First-principles data

tetragonal Y₅Zn₄Al (P4/mmm, no. 123) by DFT (r2SCAN) → interband contribution to ε_2 at 3 eV 14, interband contribution to ε_2 at 5 eV 4.6
tetragonal Ce₂EuS₂F₄ (I4/mmm, no. 139) by DFT (r2SCAN) → interband contribution to ε_2 at 0.5 eV 7.6, interband contribution to ε_2 at 0.75 eV 1.7, interband contribution to ε_2 at 1 eV 0.92, interband contribution to ε_2 at 1.25 eV 0.98, interband contribution to ε_2 at 1.5 eV 0.90, interband contribution to ε_2 at 2 eV 0.18
tetragonal Sr₂CuIn₈ (P4/mmm, no. 123) by DFT (r2SCAN) → interband contribution to ε_2 at 3 eV 6.4, interband contribution to ε_2 at 5 eV 4.3
Ba2In3Ga4Ge (P-4m2) by DFT (r2SCAN) → interband contribution to ε_2 at 3 eV 16, interband contribution to ε_2 at 5 eV 4.8
monoclinic PdAuZn₄ (C2/m, no. 12) by DFT (r2SCAN) → interband contribution to ε_2 at 3 eV 9.3, interband contribution to ε_2 at 5 eV 5.4
orthorhombic Y₃Pt₄In₄ (Immm, no. 71) by DFT (r2SCAN) → interband contribution to ε_2 at 3 eV 12, interband contribution to ε_2 at 5 eV 7.0
hexagonal NdMg₂Cu₉ (P6₃/mmc, no. 194) by DFT (r2SCAN) → interband contribution to ε_2 at 0.5 eV 177, interband contribution to ε_2 at 0.75 eV 85, interband contribution to ε_2 at 1 eV 47, interband contribution to ε_2 at 1.25 eV 28, interband contribution to ε_2 at 1.5 eV 16, interband contribution to ε_2 at 2 eV 8.7
tetragonal Y₂Ir₄Ge₃Si (P-4m2, no. 115) by DFT (r2SCAN) → interband contribution to ε_2 at 0.5 eV 44, interband contribution to ε_2 at 0.75 eV 31, interband contribution to ε_2 at 1 eV 45, interband contribution to ε_2 at 1.25 eV 28, interband contribution to ε_2 at 1.5 eV 19, interband contribution to ε_2 at 2 eV 15
tetragonal Ba₂AgIn (P4/mmm, no. 123) by DFT (r2SCAN) → interband contribution to ε_2 at 3 eV 6.8, interband contribution to ε_2 at 5 eV 3.7
Ti2Co6C (Fm-3m) by DFT (r2SCAN) → interband contribution to ε_2 at 3 eV 21, interband contribution to ε_2 at 5 eV 10
La2Cu3Au (Fmmm) by DFT (r2SCAN) → interband contribution to ε_2 at 0.5 eV 53, interband contribution to ε_2 at 0.75 eV 49, interband contribution to ε_2 at 1 eV 48, interband contribution to ε_2 at 1.25 eV 40, interband contribution to ε_2 at 1.5 eV 19, interband contribution to ε_2 at 2 eV 6.0
tetragonal Ag₃TeS₄ (I-42m, no. 121) by r2SCAN+rVV10 → interband contribution to ε_2 at 3 eV 7.1, interband contribution to ε_2 at 5 eV 3.5